With r2SCAN+D3(BJ), we obtain for trigonal AsSeCl (P3m1, #156) a volume of the conventional unit cell (3 atoms) of 71.60 Å³ and a volume per atom of 23.87 Å³.
Calculations on hexagonal HfSe (P-6m2, #187) with LDA yield a volume of the conventional unit cell (Z = 1) of 36.67 Å³.
With r2SCAN+rVV10, we obtain for monoclinic copper gallium sulfide (P21/m, #11) a volume of the conventional unit cell of 156.4 Å³ and a number of formula units Z of 2.
With SCAN, we obtain for TaGe2 (I4/mmm) a volume of the conventional unit cell (6 atoms) of 94.74 Å³.
With MACE-MPA-0 (machine-learned potential), we obtain for rutile-type zirconia (P42/mnm, #136) a volume of the conventional unit cell of 79.98 Å³ and a number of atoms in the cell of 6.
With HSE06, we obtain for orthorhombic Nb2MoCN2 (Amm2, #38) a volume of the conventional unit cell of 126.6 Å³ and a number of formula units Z of 2.
With PET-OMAD-S+D3(BJ) (machine-learned potential), we obtain for monoclinic HfZrSn2S8 (Pm, #6) a volume of the conventional unit cell of 249.9 Å³ and a number of formula units Z of 1.
Calculations on monoclinic CuMnHf2F11 (C2/m, #12) with PBE+U yield a volume of the conventional unit cell (Z = 2) of 443.4 Å³.
Calculations on orthorhombic CaMgTe2 (Pna21, #33) with PBE yield a volume of the conventional unit cell (16 atoms) of 583.0 Å³.
Calculations on rhombohedral Sc3Ga3WO12 (R3, #146) with PET-MAD-S 1.6+D3(BJ) (machine-learned potential) yield a volume of the conventional unit cell (hexagonal axes, 57 atoms) of 613.1 Å³.
Calculations on rhombohedral ordered In0.4Ga0.6Sb (R3m, #160) with SevenNet-l3i5 (machine-learned potential) yield a volume of the conventional unit cell (hexagonal axes) of 980.3 Å³, a number of atoms in the cell of 30 and a volume per atom of 32.68 Å³.
With r2SCANh, we obtain for B2 LaMg a volume of the conventional unit cell of 63.20 Å³ and a number of formula units Z of 1.